Q: What does DFT (r2SCAN) give for the (061) facet of MnTbSi₂ (space group Cmcm, #63)?
A: The work function φ is 3.94 eV.

Task: estimate the DFT (r2SCAN) result for the (101) facet of Mn₆V₃Nb (space group P4/mmm, #123).
Answer: work function φ 3.72 eV

Q: What does DFT (r2SCAN) give for the (101) facet of CdBeSi₂As₄ (space group I-4, #82) (top layer As, then Be)?
A: The work function φ is 4.98 eV.

Task: estimate the DFT (r2SCAN) result for the (110) facet of Pt₅Rh (space group P4/mmm, #123) (7.8-Å-thick slab).
Answer: work function φ 5.58 eV

Q: What does DFT (r2SCAN) give for the (201) facet of RuZr₆O (space group P-1, #2)?
A: The work function φ is 3.95 eV.

Task: estimate the r2SCAN+SOC result for the (10-10) surface of Hf6ZnSn2 (space group P-62m) (19.8 Å film).
Answer: work function φ 4.07 eV

Task: estimate the DFT (r2SCAN) result for the (11-28) facet of BiSc₂Se (space group P6₃/mmc, #194).
Answer: work function φ 3.51 eV

Q: What does r2SCAN+rVV10 give for the (10-3) facet of NdK₂P₂S₇ (space group P2₁/c, #14) (top layer KS (out of K₄S₈), then a half layer of S, PS, Nd, P, a half layer of S, K₃S₇ (out of K₄S₈) and 2 S)?
A: The work function φ is 4.07 eV.

Q: What does DFT (r2SCAN) give for the (110) facet of Fe₄Ta₄Si₇ (space group I4/mmm, #139) (top layer 3 Si, then 4 Fe)?
A: The work function φ is 4.70 eV.

Task: estimate the DFT (r2SCAN) result for the (0001) surface of Rh2AuSn4 (space group R-3m).
Answer: work function φ 4.10 eV

Q: What does DFT (r2SCAN) give for the (100) facet of Ga₂CoMn (space group P4/mmm, #123) (top layer MnCo, then 2 Ga)?
A: The work function φ is 3.99 eV.

Q: What does DFT (r2SCAN) give for the (100) facet of Ti₅O₂ (space group C2/c, #15)?
A: The work function φ is 3.15 eV.

Q: What does DFT (r2SCAN) give for the (100) facet of PdCuOSe (space group P4/nmm, #129) (top layer PdCuOSe, then PdCuOSe)?
A: The work function φ is 5.17 eV.

Q: What does DFT (r2SCAN) give for the (100) facet of Ti₅SiSb₂ (space group I4/mcm, #140)?
A: The work function φ is 4.21 eV.

Task: estimate the DFT (PBEsol) result for the (001) facet of Mo₂WSi₆ (space group Fmmm, #69) (20.3-Å-thick slab).
Answer: work function φ 4.21 eV

Q: What does DFT (r2SCAN) give for the (10-10) facet of Ga₂Au₂AgCa (space group P-3m1, #164) (top layer CaAg, then AuGa)?
A: The work function φ is 3.10 eV.

Q: What does DFT (r2SCAN) give for the (10-10) surface of BaAlGe (space group P-6m2) (ending in half a plane of Ba over Ge)?
A: The work function φ is 2.41 eV.

Q: What does DFT (r2SCAN) give for the (010) surface of Ba10Cu5O17 (space group P-1) (ending in Cu over BaO)?
A: The work function φ is 3.61 eV.

Q: What does r2SCAN+rVV10 give for the (110) facet of BeYSi₂ (space group Cmcm, #63)?
A: The work function φ is 3.22 eV.

Q: What does DFT (r2SCAN) give for the (001) facet of CuAu-I-type IrMn (top layer a half layer of Mn, then Ir)?
A: The work function φ is 3.91 eV.

Task: estimate the DFT (r2SCAN) result for the (210) facet of RhZr (space group Pnma, #62) (top layer Rh, then Zr).
Answer: work function φ 4.02 eV

Q: What does hybrid DFT (HSE06) give for the (110) facet of ZnMg₅ (space group P4/mmm, #123) (11.2-Å-thick slab)?
A: The work function φ is 3.70 eV.

Task: estimate the DFT (r2SCAN) result for the (001) facet of RhNiLa₂Ge₄ (space group Amm2, #38) (top layer a half layer of Ge, then La).
Answer: work function φ 3.85 eV

Task: estimate the DFT (r2SCAN) result for the (001) surface of ε-Cu3Sn (space group Pmmn).
Answer: work function φ 4.56 eV

Task: estimate the DFT (r2SCAN) result for the (011) facet of Rh₂MgP (space group Pnma, #62).
Answer: work function φ 4.17 eV

Task: estimate the hybrid DFT (HSE06) result for the (10-11) facet of Al₇Ta₆ (space group R-3m, #166) (4.4-Å-thick slab).
Answer: work function φ 4.17 eV

Task: estimate the DFT (r2SCAN) result for the (210) surface of ScPtP (space group Pnma) (ending in P over Sc).
Answer: work function φ 3.96 eV

Task: estimate the DFT (r2SCAN) result for the (100) surface of CeIr2 (space group Fd-3m) (ending in 2 Ir over Ce).
Answer: work function φ 4.31 eV

Q: What does DFT (PBEsol) give for the (001) surface of NdTiGe (space group P4/nmm)?
A: The work function φ is 2.69 eV.

Task: estimate the DFT (r2SCAN) result for the (110) surface of La3Ru4Sn13 (space group Pm-3n) (ending in Sn over LaRu2).
Answer: work function φ 3.97 eV

Q: What does optB88-vdW give for a sheet of HfZrS2Te2 (space group C2/m) (3 layers)?
A: The work function φ is 5.10 eV.

Q: What does DFT (r2SCAN) give for the (110) facet of Mo₃W₅ (space group P4/mmm, #123) (11.1-Å-thick slab)?
A: The work function φ is 4.71 eV.